Simulation summary

CaCdAsI (P-6m2) was studied in PBE, where its unit-cell volume (4 atoms) equals 143.8 Å³ and its volume per atom equals 35.94 Å³. Within LDA, Al2AsBi (R3m) is found to have a volume of the conventional unit cell (hexagonal axes, 12 atoms) of 319.5 Å³. Co3NiSi8 (Cmmm) was studied in PBEsol, where its unit-cell volume equals 301.4 Å³ and its number of formula units Z equals 2. Within PBE, D022 Al3Nb is found to have a volume of the unit cell of 128.6 Å³, a number of atoms in the cell of 8 and a volume per atom of 16.08 Å³. Within PBE, Sn3CaSe2S2 (P4/mmm) is found to have a unit cell volume of 208.4 Å³, a number of formula units Z of 1 and a volume per atom of 26.05 Å³. Within PBE+D3, InGa3Te4 (P3m1) is found to have a unit cell volume (16 atoms) of 515.7 Å³. Within r2SCAN, RuUB4 (Cmmm) is found to have a volume of the conventional unit cell (24 atoms) of 245.0 Å³. Hf3PSe3 (I4_132) was studied in r2SCAN, where its unit-cell volume (Z = 8) equals 1190 Å³. Zr2Al (I4/mcm) was studied in SevenNet-l3i5 (machine-learned potential), where its cell volume V (Z = 4) equals 253.5 Å³. KSi3AsS5 (P1) was studied in r2SCAN, where its cell volume V equals 233.7 Å³, its number of formula units Z equals 1 and its volume per atom equals 23.37 Å³. Ga3As2Sb (P31m) was studied in PBEsol, where its unit cell volume equals 294.4 Å³ and its number of formula units Z equals 2. MoMgF6 (C2/m) was studied in r2SCAN+D3(BJ), where its conventional cell volume (Z = 2) equals 201.5 Å³. Within PET-OMat-S (machine-learned potential), SrInH3 (Pm-3m) is found to have a unit cell volume of 76.76 Å³ and a number of formula units Z of 1. Within r2SCAN, Pt is found to have a unit cell volume of 61.31 Å³ and a number of atoms in the cell of 4. SnRb4S4 (P-43m) was studied in PBEsol, where its volume of the conventional unit cell (9 atoms) equals 297.3 Å³ and its volume per atom equals 33.03 Å³. Within HSE06, double perovskite MoMgBa2O6 is found to have a cell volume V of 526.8 Å³, a number of formula units Z of 4 and a volume per atom of 13.17 Å³. Bi3GaZn2K2 (Cmcm) was studied in r2SCAN+rVV10, where its volume of the conventional unit cell (Z = 4) equals 1184 Å³. In2Na2GeSe6 (Cc) was studied in rVV10, where its cell volume V (44 atoms) equals 1296 Å³. Au3Na2KP2 (R-3m) was studied in vdW-DF-cx, where its unit cell volume (hexagonal axes) equals 556.2 Å³, its number of formula units Z equals 3 and its volume per atom equals 23.17 Å³. NbNCl (Pmmn) was studied in HSE06+D3, where its cell volume V equals 99.36 Å³, its number of atoms in the cell equals 6 and its volume per atom equals 16.56 Å³. YNiIr2B2 (Cmmm) was studied in r2SCAN, where its unit cell volume (Z = 2) equals 150.8 Å³ and its volume per atom equals 12.57 Å³. CuCeRbSe3 (Cmcm) was studied in r2SCAN+rVV10, where its unit cell volume (24 atoms) equals 661.0 Å³. Within HSE06, Th2BiLa2O3NTe (Pmm2) is found to have a unit cell volume (10 atoms) of 220.1 Å³. TiW5 (P-3m1) was studied in LDA, where its cell volume V (Z = 1) equals 91.42 Å³. Within SevenNet-l3i5+D3(BJ) (machine-learned potential), GeSnSiN4 (Pm) is found to have a cell volume of 184.5 Å³ and a number of atoms in the cell of 14. Within HISS, TiPb (Cmcm) is found to have a cell volume V (Z = 4) of 171.4 Å³ and a volume per atom of 21.42 Å³. Ga2BAs3 (I-4m2) was studied in r2SCAN, where its volume of the conventional unit cell (12 atoms) equals 234.2 Å³. Cu3Pt2 (I4/mmm) was studied in SevenNet-0 (machine-learned potential), where its cell volume V equals 135.7 Å³, its number of atoms in the cell equals 10 and its volume per atom equals 13.56 Å³. Within EAM (force field), Ag2Pd3Mg (P-3m1) is found to have a unit-cell volume of 100.1 Å³ and a number of atoms in the cell of 6. InNiMg (Fddd) was studied in r2SCAN, where its cell volume equals 823.2 Å³, its number of atoms in the cell equals 48 and its volume per atom equals 17.15 Å³. Within r2SCANh, InCa2NaBr6 (R3) is found to have a unit cell volume (hexagonal axes) of 1000 Å³, a number of atoms in the cell of 30 and a volume per atom of 33.34 Å³. TiMnO4 (P2_1/c) was studied in r2SCAN+U, where its unit cell volume equals 118.4 Å³ and its number of formula units Z equals 2.